DFT results

compound  symmetry  method  result
Tl3U2VSe6  C2/m  r2SCAN+rVV10  3d-projected electron count per V site in the occupied bands 3.7; centre of gravity of the occupied V 3d states with respect to the top of the valence band -1.50 eV; 4p-projected electron count per Se site in the occupied bands 4.5; centre of gravity of the occupied Se 4p states with respect to the top of the valence band -3.30 eV
Ti6NiGa2  P-62m  DFT-r2SCAN  3d-projected electron count per Ti site in the occupied bands 2.9; occupied Ti 3d band center relative to the Fermi level -1.26 eV; 3d-projected electron count per Ni site in the occupied bands 8.7; occupied Ni 3d band center relative to the Fermi level -2.87 eV; 4s-projected electron count per Ga site in the occupied bands 1.2; occupied Ga 4s band center relative to the Fermi level -6.49 eV
C16H10CuN12  P-1  r2SCAN+rVV10  3d-projected electron count per Cu site in the occupied bands 9.2; centre of gravity of the occupied Cu 3d states with respect to the top of the valence band -2.13 eV; 2p-projected electron count per C site in the occupied bands 2.5; centre of gravity of the occupied C 2p states with respect to the top of the valence band -5.02 eV; 2p-projected electron count per N site in the occupied bands 3.6; centre of gravity of the occupied N 2p states with respect to the top of the valence band -4.11 eV
LiNpO2(PO4)  P-1  r2SCAN+U  6d-projected electron count per Np site in the occupied bands 1.6; centre of gravity of the occupied Np 6d states with respect to the top of the valence band -3.57 eV; 5f-projected electron count per Np site in the occupied bands 3.7; centre of gravity of the occupied Np 5f states with respect to the top of the valence band -1.42 eV; 3p-projected electron count per P site in the occupied bands 1.0; centre of gravity of the occupied P 3p states with respect to the top of the valence band -4.97 eV
La4IrNSe2  P2/m  r2SCAN+rVV10  2p-projected electron count per N site in the occupied bands 4.0; occupied N 2p band center relative to the Fermi level -2.69 eV; 4p-projected electron count per Se site in the occupied bands 4.5; occupied Se 4p band center relative to the Fermi level -3.74 eV
Sc3Rh2Pd  P4/mmm  DFT-r2SCAN  3d-projected electron count per Sc site in the occupied bands 1.8; occupied Sc 3d band center relative to the Fermi level -2.70 eV; 4d-projected electron count per Rh site in the occupied bands 8.4; occupied Rh 4d band center relative to the Fermi level -2.99 eV; 4d-projected electron count per Pd site in the occupied bands 9.3; occupied Pd 4d band center relative to the Fermi level -3.75 eV
CsTl2BiF6  P21/c  DFT-r2SCAN  6s-projected electron count per Bi site in the occupied bands 1.8; centre of gravity of the occupied Bi 6s states with respect to the top of the valence band -7.42 eV; 6p-projected electron count per Bi site in the occupied bands 1.0; centre of gravity of the occupied Bi 6p states with respect to the top of the valence band -4.02 eV; 2p-projected electron count per F site in the occupied bands 5.7; centre of gravity of the occupied F 2p states with respect to the top of the valence band -2.82 eV
Ca5Sb2Te2  Cmce  r2SCAN+rVV10  5p-projected electron count per Te site in the occupied bands 5.4; centre of gravity of the occupied Te 5p states with respect to the top of the valence band -3.16 eV
V4CrFe  P4/mmm  DFT-r2SCAN  3d-projected electron count per V site in the occupied bands 4.0; occupied V 3d band center relative to the Fermi level -1.70 eV; 3d-projected electron count per Cr site in the occupied bands 5.3; occupied Cr 3d band center relative to the Fermi level -1.64 eV; 3d-projected electron count per Fe site in the occupied bands 6.8; occupied Fe 3d band center relative to the Fermi level -2.58 eV
Sr3Ca2Cu  Immm  DFT-r2SCAN  3d-projected electron count per Cu site in the occupied bands 9.9; occupied Cu 3d band center relative to the Fermi level -3.15 eV
SrCaSn  P21/m  DFT-r2SCAN  5s-projected electron count per Sn site in the occupied bands 1.7; centre of gravity of the occupied Sn 5s states with respect to the top of the valence band -6.53 eV; 5p-projected electron count per Sn site in the occupied bands 4.5; centre of gravity of the occupied Sn 5p states with respect to the top of the valence band -1.05 eV
Y3Co2Ga3  Cmcm  DFT-r2SCAN  4p-projected electron count per Ga site in the occupied bands 2.5; occupied Ga 4p band center relative to the Fermi level -2.17 eV